Simulation summary

Crystal & Symmetry & Functional & Result \\
\hline
WFeP & Pnma, no. 62 & r2SCAN & field gradient Vzz (W) -14.2 ×10²¹ V/m²; field gradient's asymmetry (W) 0.12; field gradient Vzz (Fe) -1.06 ×10²¹ V/m²; field gradient's asymmetry (Fe) 0.22; field gradient Vzz (P) 0.98 ×10²¹ V/m²; field gradient's asymmetry (P) 0.60 \\
Cs2K3NaI6 & C2/m, no. 12 & r2SCAN+rVV10 & energy above hull 44 meV/atom; cohesive energy 2.83 eV/atom; density 3.52 g/cm³; formation energy with spin-orbit coupling -1.635 eV/atom \\
PdCuAu2 & P4/mmm, no. 123 & r2SCAN & resistivity times mean free path along worst axis 11.5 ×10⁻¹⁶ Ω m² \\
CsRbSiTeSeS & C2/m, no. 12 & r2SCAN+rVV10 & band centre from the valence band top (filled shells, Te 5s) -9.75 eV; electrons per atom (filled shells, Te 5p) 4.8; band centre from the valence band top (filled shells, Te 5p) -0.96 eV; electrons per atom (filled shells, Se 4p) 4.9; band centre from the valence band top (filled shells, Se 4p) -1.56 eV; electrons per atom (filled shells, S 3p) 4.7 \\